Compound & Symmetry & System & Functional & Remark & Result \\
\hline
Ca3CrN3 & Cmcm & at 600 K & r2SCAN & - & third-order anharmonic force in classically sampled thermal configurations as a percent of the harmonic force 25; percentage contribution of four-phonon processes to the scattering of heat-carrying phonons 13; 100 × κC/(κP + κC) 11 \\
cubic SmRh(100) grown on cubic BAs(100), coincidence cell 2 & - & - & r2SCAN+rVV10 & this method failed a lab check: work of separation & interfacial work of separation 4.24 J m⁻² \\
Ru2Be17 & P-6m2 & - & r2SCAN & - & magnetic moment 0.00 μB/atom \\
PbMg₇Hg₄Zn₄S₁₆ & I4̄ & no spin & r2SCANh & - & average volume per atom 23.2 A^3/atom \\
Sn₅S₃Te₂ & C2/m & on the lattice of Pb5S3Te2 & HISS+SOC & - & calculated band gap 0.21 eV \\
film of Al₃Sn on a-HfSiO₄ & - & - & r2SCAN & a learned potential made the glass; this method failed a lab check: effective work function on HfO₂ & metal gate effective work function 4.016 eV \\
AgMgHg₂F₈ & P1̄ & - & r2SCAN & - & separation of the two highest valence bands in the VBM spin channel 0.43 eV \\
C₆H₂Cl₄InN₂S₄ & Cmcm & (110) surface, terminated by Cl (out of N₂H₂Cl) over 2 Cl (out of S₂Cl₂), In, 2 S (out of S₂Cl₂), N₂H₂ (out of N₂H₂Cl) and C₄Cl, from the bulk band edges & r2SCAN+rVV10 & - & surface ionization potential 6.77 eV \\
Mg₂CdO₃ & P4₂/mmc & - & r2SCAN & - & ΔHf -2.21 eV per atom \\
MgHf₂O₅ & Cmcm & Al incorporated on the Hf sublattice & HSE06 & further charges may be stable & trap level Et − Ev (−/+) 1.68 eV; trap depth Ec − Et (−/+) 4.77 eV \\
TaCoTe5 & Cmcm & - & PBEsol+DMFT & - & highest long-lived on-site d-electron moment in the paramagnetic (PM) phase 0.124 μB; largest instantaneous d-shell magnetic moment 1.319 μB; quasiparticle mass renormalisation 1.103 \\
Ba7Ti(BO3)6 & R-3 & at 300 K & r2SCAN & - & upper cut-off frequency enclosing 50% of the integrated spectral thermal conductivity κ(ω) 38 cm⁻¹; upper cut-off frequency enclosing 90% of the integrated spectral thermal conductivity κ(ω) 166 cm⁻¹ \\
Ibam V6Si5(011) on Cmcm TaB(111), fit 2 & - & - & r2SCAN+rVV10 & - & interfacial work of separation 4.43 J m⁻²; shortest film–substrate distance 2.01 angstrom; ΔΦ (film relative to the substrate) -0.451 eV \\
YNi4Si & Cmmm & - & r2SCAN & - & partial DOS of Y 4d states at EF per eV and Y atom 0.43; partial DOS of Ni 3d states at EF per eV and Ni atom 0.54; partial DOS of Si 3p states at EF per eV and Si atom 0.37 \\
C11b WSi₂ & - & at 600 K & r2SCAN & metallic, and in good metals electrons carry most of the heat; by r2SCAN, their part is 71 W/(m K) at 300 K; the lattice part leaves out scattering by electrons, so may be too high & κph 14 W/m-K; lattice thermal conductivity κ_pure of isotopically pure material 14 W/m-K; phonon thermal conductivity κph in grains of size 100 nm 10 W/m-K; phonon thermal diffusivity 4.8 mm²/s; constant-volume heat capacity 2.96 MJ/(m³ K); anharmonic phonon linewidth as a percentage of phonon frequency (weighted by heat capacity) 1.0 \\
Sr₂PdH₄ & I4/mmm & - & r2SCAN & - & orientationally averaged effective hole mass (harmonic average) 0.924 m_0; VRH shear modulus G 21.33 GPa; Hill-averaged Young's modulus 54.48 GPa; elastic constant C11 85.14 GPa; elastic constant C12 14.31 GPa \\
CaAl2Se4 & - & (100) film, about 7 Å thick (on the ordered crystal's own axes), with S for the outermost Se & PBEsol+D3(BJ) & - & E_vac − E_CBM 3.18 eV \\
BaTiIrIn & F-43m & - & r2SCAN & doubtful: the cell is unstable against strain in DFT & elastic constant C11 121.7 GPa; elastic constant C12 77.95 GPa; elastic constant C44 -127.0 GPa \\
Sc₂Hf₃Si₄ & P2₁/c & - & r2SCAN & - & main component Vzz of the EFG tensor at Sc -1.53 ×10²¹ V/m²; ηQ(Sc) 0.93; abs(CQ) for Sc 8.12 MHz; highest nuclear quadrupole resonance frequency of scandium 1.58 MHz \\
TlNiCl₃ & P6₃/mmc & - & r2SCAN+U & - & electron effective mass m* 3.20 m_0 \\
PbAt2 & P63mc & - & r2SCAN+rVV10 shifted to the HSE06 gap & - & real part of the refractive index at 589 nm with the electric field perpendicular to c 3.10; real part of the refractive index for E ∥ c at 589 nm 3.14 \\
LaSO & Cmce & -2.4% biaxial strain in the (010) plane & r2SCAN & - & longest S bond length in the first coordination shell 2.083 angstrom; (010) out-of-plane strain 1.810 % \\
ZrNbZn₆ & Cmmm & Cmmm order & HSE06 & - & near-Fermi-level density of states (DOS, window half-width ≈ 0.4 eV) 0.390 states/eV per atom \\
Sc₄SnO & C2/c & - & r2SCAN & - & L* value 74; a* 1; b* 1; CIELAB chroma 1 \\
CoMn₂Ti₂S₈ & C2/m & - & r2SCAN & - & magnetic moment 0.69 μB/atom \\
SrMnN₂ & Pbca & double counting: following, bands: pbesol, kelvin: 600 & PBEsol+DMFT at 600 K, paramagnetic & - & calculated paramagnetic-phase band gap from dynamical mean-field theory 0.0 eV; largest long-time local moment (z component, paramagnetic DMFT) 2.81 μB; largest single-axis instantaneous local moment from dynamical mean-field theory 3.20 μB \\
La2ZnIn2 & C2/m & - & r2SCAN & metallic, and in good metals electrons carry most of the heat & Pugh's ductility index (B/G) 1.72; longitudinal sound velocity 3.78 km/s; speed of sound (transverse waves) 2.16 km/s; average sound velocity 2.40 km/s; Debye characteristic temperature 234 K; minimum lattice thermal conductivity κ_min 0.48 W/m-K \\
GdCuAl₄Ge₂ & R3̄m & - & HSE06 & doubtful: it includes the strain energy of another functional's geometry & ΔHf -0.38 eV per atom \\
DyLu₃Hg₄ & Im3̄m & gap: HSE06 & Meep, on PBEsol & - & mask ΔBF between two pitches 10.1 nm; dense L/S contrast of the mask 93.6 % \\
BaCa₂V₂O₈ & R3̄ & - & r2SCAN & - & distance to the convex hull 0.0 meV per atom; cohesive energy 6.06 eV per atom; mass per unit volume 4.19 g cm⁻³ \\
trigonal La₂O₃(0001)/InSe(0001) [P6₃/mmc] heterointerface & - & - & r2SCAN+rVV10 with HSE06 band edges & - & valence band lineup (film measured from the substrate) -0.315 eV; conduction band lineup (film measured from the substrate) 3.84 eV \\
Fe₂Ni₁₂InGa & I4/mmm & - & PET-OMat-S (machine-learned potential) & - & VRH shear modulus G 79.97 GPa; Hill-averaged Young's modulus 208.4 GPa; elastic constant C11 301.1 GPa; elastic constant C12 82.79 GPa; elastic constant C13 145.7 GPa; elastic constant C33 235.2 GPa \\